First-principles data

With SevenNet-0 (machine-learned potential), we obtain for Mg₄RuCu₃ (P4/mmm) a conventional cell volume of 123.3 Å³ and a number of formula units Z of 1.
With DFT-LDA, we obtain for AgTcO4 (I41/a) a conventional cell volume (Z = 4) of 292.4 Å³ and a volume per atom of 12.18 Å³.
Calculations on Pt (Fm-3m) with DFT (PBEsol) yield a conventional cell volume of 59.99 Å³ and a number of atoms in the cell of 4.
Calculations on Ta₂AlGe (Immm) with DFT (PBE) yield a conventional cell volume of 135.1 Å³, a number of formula units Z of 2 and a volume per atom of 16.89 Å³.
Calculations on ErSbO₄ (P2₁/c) with DFT (r2SCAN) yield a conventional cell volume (Z = 4) of 293.5 Å³.
Calculations on RuGe (Pm-3m) with DFT (r2SCAN) yield a conventional cell volume (Z = 1) of 27.24 Å³.
With DFT (PBEsol), we obtain for La8AgSn2 (C2/m) a conventional cell volume (22 atoms) of 686.6 Å³.
With DFT (r2SCAN), we obtain for Sr₂ScIn₃O₈ (R-3m) a conventional cell volume (hexagonal axes) of 627.5 Å³ and a number of formula units Z of 3.
With DFT (r2SCAN), we obtain for Ag₂CdSiSe₄ (I-42m) a conventional cell volume of 411.5 Å³, a number of atoms in the cell of 16 and a volume per atom of 25.72 Å³.
Calculations on HfCoCuSi₂ (I-4m2) with DFT (r2SCAN) yield a conventional cell volume (10 atoms) of 135.3 Å³.
With r²SCAN+D4, we obtain for PNH₅Cl (Pmn2₁) a conventional cell volume (16 atoms) of 200.0 Å³ and a volume per atom of 12.50 Å³.
Calculations on NaCuO2 (C2/m) with DFT (r2SCAN) yield a conventional cell volume of 91.76 Å³, a number of formula units Z of 2 and a volume per atom of 11.47 Å³.